C8H8CuN6O4 [P21/c]
functional: r2SCAN+rVV10
C11: 38.0 GPa
C12: 9.9 GPa
C13: 11.1 GPa
C22: 22.2 GPa
C23: 11.9 GPa
C33: 46.8 GPa

Li<sub>7</sub>P<sub>3</sub>S<sub>11</sub> [P-1, #2]
functional: r²SCAN
C44: 13.7 GPa
C55: 14.8 GPa
C66: 10.5 GPa
C14: 1.2 GPa
C15: -2.5 GPa
C16: -0.6 GPa

α-Ga<sub>2</sub>O<sub>3</sub>
functional: r²SCAN
C11: 412 GPa
C12: 187 GPa
C13: 137 GPa
C33: 377 GPa
C44: 87.5 GPa
C14: 19.2 GPa